{"formula": "γ-manganous sulfide", "case": "at 0.5 GPa", "xc": "DFT (PBEsol)", "remark": "not the ground state", "atomic orbital magnetic moment (most magnetic element) [Bohr magnetons]": 0.004}
{"formula": "TaRuCoGa", "sg": "F-43m", "case": "+2% (111) biaxial strain", "xc": "DFT-LDA", "atomic orbital magnetic moment (most magnetic element) [Bohr magnetons]": 0.032, "E(ε) − E(0) [meV atom⁻¹]": 13.44, "average of the two in-plane principal stresses (tension taken as positive) [GPa]": 7.961}
{"formula": "TiMnFePt", "sg": "F-43m", "case": "(001) in-plane biaxial strain of +2.25%, no out-of-plane cell relaxation", "xc": "rVV10", "atomic orbital magnetic moment (most magnetic element) [Bohr magnetons]": 0.038, "E(ε) − E(0) [meV atom⁻¹]": 15.23, "average of the two in-plane principal stresses (tension taken as positive) [GPa]": 7.270}
{"formula": "CrAl3", "sg": "I4/mmm", "case": "uniaxial [001] strain of -2%", "xc": "r2SCAN meta-GGA", "remark": "not the ground state; doubtful", "atomic orbital magnetic moment (most magnetic element) [Bohr magnetons]": -0.004, "E(ε) − E(0) [meV atom⁻¹]": 3.374, "uniaxial stress σ (positive in tension) [GPa]": -3.668}